First-principles data

BaSr2MgSi2O8 in P-3m1 | HSE06 | net moment per formula unit 0.00 μB
BaZn4SiP2 in P4/mmm | r2SCAN | net magnetic moment per f.u. 0.00 μB
EuMgSb in I4/mmm | HSE06 (remark: another spin order may be lower) | magnetic moment 7.09 μB per formula unit
Sr₂TeI₂ in P-3m1 | r2SCAN+rVV10 | total magnetic moment 0.00 μB per formula unit
CoFe2Si in Fm-3m | r2SCAN | net magnetic moment 6.56 μB/formula unit
Hf₅TaVC₃ in P3m1 | PBEsol (remark: another spin order may be lower) | total magnetic moment 0.99 μB/formula unit
W₂CrSi₂C₅ in P3m1 | rSCAN (remark: another spin order may be lower) | total spin moment per formula unit 1.66 μB
Cu₃ScO₆ in P-3m1 | r2SCAN | total spin moment per formula unit 0.00 μB
TlCrI₃ in C2/c | r2SCAN | total spin moment per formula unit 0.00 μB
Y₃GaTe₂ in C2/m | r2SCAN | total spin moment 0.00 μB/formula unit
Ca₃Zn₄Si₂ in Imm2 | r2SCAN | total magnetic moment per formula unit 0.00 μB
La₂TbAl₆ in P6/mmm | r2SCAN (remark: 4f moments left out) | net magnetic moment per f.u. 0.00 μB